Computed values

compound & space group & functional & result \\
\hline
Pb₂TeS & P4/mmm, tetragonal & r2SCAN meta-GGA & conventional cell volume (4 atoms) 123.7 Å³ \\
indium(I) selenide & I4/mmm, tetragonal & DFT (PBEsol) & conventional cell volume (Z = 2) 182.8 Å³; volume per atom 30.46 Å³ \\
Sn₃Si₂ & R3m, rhombohedral & r2SCAN meta-GGA & conventional cell volume (hexagonal axes, 30 atoms) 861.4 Å³ \\
Li₃Ga & Fm-3m, cubic & PBE+D3 & conventional cell volume (16 atoms) 242.1 Å³ \\
In₂BiSe & R-3m, rhombohedral & OFR2 & conventional cell volume (hexagonal axes) 325.3 Å³; number of atoms in the cell 12 \\
Rb2GeClIBr2 & Immm & vdW-DF2 & conventional cell volume (14 atoms) 572.1 Å³; volume per atom 40.87 Å³ \\
TiNbC₂ & P4/mmm, tetragonal & DFT (PBEsol) & conventional cell volume 41.99 Å³; number of formula units Z 1 \\
rock-salt LaN & Fm-3m & PET-OMAD-S (machine-learned potential) & conventional cell volume (Z = 4) 147.8 Å³; volume per atom 18.47 Å³ \\
CoCrCl6 & R3 & r2SCAN+U+rVV10 & conventional cell volume (hexagonal axes) 507.8 Å³; number of atoms in the cell 24 \\
KCu₃Se₂ & C2/m, monoclinic & r2SCAN+rVV10 & conventional cell volume 460.1 Å³; number of formula units Z 4 \\
HfTi2AuC & P4/mmm & r2SCAN meta-GGA & conventional cell volume (5 atoms) 77.45 Å³ \\
Al2HfTe5 & C2/m & r2SCAN+rVV10 & conventional cell volume 5214 Å³; number of atoms in the cell 160; volume per atom 32.59 Å³ \\
Ti₃Fe₈Al & P3m1, trigonal & MACE-MPA-0 (machine-learned potential) & conventional cell volume 151.3 Å³; number of formula units Z 1 \\
SrMn₃S₄ & P2/c, monoclinic & r2SCAN meta-GGA & conventional cell volume (Z = 2) 381.3 Å³ \\
germanium & Cmcm, orthorhombic & GFN1-xTB (tight binding) & conventional cell volume (24 atoms) 623.4 Å³; volume per atom 25.98 Å³ \\
Ti₂Mo₂CN & Imm2, orthorhombic & PET-MAD-S 1.6 (machine-learned potential) & conventional cell volume 148.9 Å³; number of formula units Z 2; volume per atom 12.41 Å³ \\